Computed values

DFT-r2SCAN predicts that Zr₄Cu₃Zn (P4/mmm) has a unit-cell volume of 141.4 Å³, a number of atoms in the cell of 8 and a volume per atom of 17.67 Å³.
DFT-PBEsol gives Mg₃InPt₄Zn₄ (Pmm2) a unit-cell volume of 192.8 Å³ and a number of atoms in the cell of 12.
r²SCAN+rVV10 gives Sn₂OF₂ (C2/m) a unit-cell volume (20 atoms) of 360.6 Å³.
DFT-r2SCAN predicts that Ce₄RuPt₃ (Pmm2) has a unit-cell volume (Z = 1) of 187.2 Å³.
r²SCAN+U gives vanadium(III) oxide (V₂O₃) (Ibca) a unit-cell volume (Z = 16) of 832.8 Å³.
DFT-PBE gives Pd8In3Sn (P-6m2) a unit-cell volume (12 atoms) of 206.2 Å³ and a volume per atom of 17.18 Å³.
DFT-PBE gives Al₃As₂Sb (I4̄m2) a unit-cell volume of 307.2 Å³, a number of formula units Z of 2 and a volume per atom of 25.60 Å³.
DFT-HSE06 predicts that GaAl₃O₆ (Imm2) has a unit-cell volume (80 atoms) of 761.6 Å³.
DFT-r2SCAN gives Zr₄AlC₂ (Cmcm) a unit-cell volume of 468.7 Å³ and a number of atoms in the cell of 28.
DFT-PBEsol gives Cu2MnGeS4 (I-4) a unit-cell volume (Z = 2) of 293.6 Å³ and a volume per atom of 18.35 Å³.
DFT-r2SCAN predicts that PtPb₄ (Ccce) has a unit-cell volume of 557.1 Å³ and a number of atoms in the cell of 20.
DFT-PBE predicts that Ag₂CuBi (Pmm2) has a unit-cell volume of 158.8 Å³ and a number of atoms in the cell of 8.
LAK gives In₂SeS (Pmn2₁) a unit-cell volume of 233.9 Å³ and a number of atoms in the cell of 8.
DFT-PBEsol gives PdPt₃SiGe₃ (Pm) a unit-cell volume (Z = 1) of 126.3 Å³.
vdW-DF-cx predicts that SrPtIn (Pnma) has a unit-cell volume (12 atoms) of 287.7 Å³ and a volume per atom of 23.97 Å³.
r²SCAN-L gives LaY₂B₆ (R3̄m) a unit-cell volume (hexagonal axes) of 348.1 Å³, a number of atoms in the cell of 27 and a volume per atom of 12.89 Å³.